First-principles data

| Crystal | Space group | Case | Method | Remark | Result |
|---|---|---|---|---|---|
| VMn5Ru6 | Cmmm, No. 65 | - | r²SCAN | - | 11 component of the elastic stiffness tensor in Voigt notation 388 GPa; 12 component of the elastic stiffness tensor in Voigt notation 92.4 GPa; 13 component of the elastic stiffness tensor in Voigt notation 162 GPa; 22 component of the elastic stiffness tensor in Voigt notation 387 GPa; 23 component of the elastic stiffness tensor in Voigt notation 164 GPa; 33 component of the elastic stiffness tensor in Voigt notation 312 GPa |
| chromium(110) on top of indium tantalate (010) | - | - | r2SCAN+rVV10 | - | vertical distance across the interface 1.26 Å |
| ZrRhSn | P-62m | - | r²SCAN | - | mean Bader atomic volume of zirconium 14.5 Å3; mean Bader atomic volume of rhodium 21.8 Å3; mean Bader atomic volume of tin 20.7 Å3 |
| FrAg3S2 | P-3m1, No. 164 | - | r2SCAN+rVV10 | - | convex hull distance ΔE_hull 19 meV per atom; D_calc 5.64 g cm⁻³; SOC-corrected formation energy -0.471 eV per atom |
| Cu15Au4Ge | P4/mmm | - | r²SCAN | - | density of states at the Fermi energy 0.32 per eV per atom |
| Sr3TaN3 | P6_3/m, No. 176 | - | r²SCAN | - | calculated lowest direct bandgap including spin-orbit interaction 1.24 eV |
| PdPtNi2GeSi | P4mm, No. 99 | uniaxial strain ∥ [110]: -0.8% | r²SCAN | - | lowest zone-center optical phonon frequency (negative if imaginary) 90.46 cm⁻¹ |
| AgCu2AlSe4 | I-42m, No. 121 | - | r²SCAN | - | electron occupation of the 4d subshell per silver atom 9.7; centroid of the occupied Ag 4d PDOS (EF = 0) -3.78 eV; electron occupation of the 3d subshell per copper atom 9.6; centroid of the occupied Cu 3d PDOS (EF = 0) -2.26 eV; electron occupation of the 3p subshell per aluminum atom 1.7; electron occupation of the 4p subshell per selenium atom 4.7 |
| Mg14ZnNiO16 | Pmmm | - | r2SCAN+U | without LO-TO splitting | highest optical phonon frequency at Γ 629 cm⁻¹ |
| Y3C2 | R-3m, No. 166 | - | BEEF-vdW | - | volume 21.3 A^3/atom |
| KNaLiAg3P2 | R3m, No. 160 | - | SOGGA11-X | doubtful | reflectivity R(λ = 589 nm) 24.18 %; k (589 nm) 0.000 |
| Sc4NiCu | F-43m, No. 216 | - | r²SCAN | - | 11 component of the elastic stiffness tensor in Voigt notation 120 GPa; 12 component of the elastic stiffness tensor in Voigt notation 61.0 GPa; 44 component of the elastic stiffness tensor in Voigt notation 23.0 GPa |
| Ca2Pt6Sb | C2/m | - | r²SCAN | - | (ρλ)_max (worst transport axis) 20.1 ×10⁻¹⁶ Ω m² |
| Ag2CoV2Te6 | C2/m, No. 12 | - | HSE | - | calculated band-gap energy 0.00 eV |
| Ti3Ru4In | R-3m, No. 166 | - | r²SCAN | - | mean Bader atomic volume of titanium 9.2 Å3; mean Bader atomic volume of ruthenium 19.1 Å3; mean Bader atomic volume of indium 15.0 Å3 |
| TaIr3(110) (Pm-3m) on cobalt disilicide (110) (Fm-3m) | - | - | r2SCAN+rVV10 | - | separation work 5.17 J/m2; minimum distance across the interface d_min 2.35 Å; contact potential difference V_CPD -0.234 eV |
| Rb2FeSe2 | Ibam | - | PET-OMat-S (machine-learned potential) | - | B0 18 GPa |
| MgZn3S4 | I-42m, No. 121 | zinc self-interstitial | r2SCAN with HSE06 band edges | - | unpaired-spin count for q = +2 0.00; unpaired-spin count for q = +1 1; unpaired-spin count for q = 0 0.00 |
| Zr2Rh3Cu | P-3m1 | - | r²SCAN | - | mean Bader atomic volume of zirconium 12.4 Å3; mean Bader atomic volume of rhodium 19.1 Å3; mean Bader atomic volume of copper 13.2 Å3 |
| Sr3LaPt2 | C2/m, No. 12 | - | r²SCAN | - | Fermi-level DOS projected onto Sr 4d orbitals (per eV per Sr atom) 0.44; Fermi-level DOS projected onto La 5d orbitals (per eV per La atom) 0.79; Fermi-level DOS projected onto La 4f orbitals (per eV per La atom) 0.049; Fermi-level DOS projected onto Pt 5d orbitals (per eV per Pt atom) 0.069 |
| La2Rh3Ga2 | Cmcm, No. 63 | - | r²SCAN | - | electron occupation of the 5d subshell per lanthanum atom 2.0; centroid of the occupied La 5d PDOS (EF = 0) -2.59 eV; electron occupation of the 4f subshell per lanthanum atom 0.2; centroid of the occupied La 4f PDOS (EF = 0) -1.76 eV; electron occupation of the 4d subshell per rhodium atom 8.4; centroid of the occupied Rh 4d PDOS (EF = 0) -2.34 eV |
| Pd2SnGe | P2_1/c, No. 14 | - | r²SCAN | - | Fermi-level DOS projected onto Pd 4d orbitals (per eV per Pd atom) 0.19; Fermi-level DOS projected onto Sn 5s orbitals (per eV per Sn atom) 0.092; Fermi-level DOS projected onto Sn 5p orbitals (per eV per Sn atom) 0.27; Fermi-level DOS projected onto Ge 4s orbitals (per eV per Ge atom) 0.089; Fermi-level DOS projected onto Ge 4p orbitals (per eV per Ge atom) 0.30 |
| La6CoRhPt2 | R3, No. 146 | - | r²SCAN | - | volume-normalised absorption cross-section of a small spherical particle in water over 400–700 nm 19 μm²/μm³; volume-normalised absorption cross-section of a small spherical particle in water over 700–1350 nm 5.5 μm²/μm³ |
| MgFeNi2C | P4/mmm, No. 123 | - | GGA-PBEsol | - | density of states within about 0.2 eV of the Fermi energy 0.509 states/eV per atom; near-EF spin polarization -15.09 %; largest on-site spin moment 0.351 Bohr magnetons |